Within r2SCAN, Li2EuYF8 in I-4 is found to have a V_zz(Y) of -3.01 ×10²¹ V/m² and a quadrupole asymmetry parameter for yttrium of 0.00.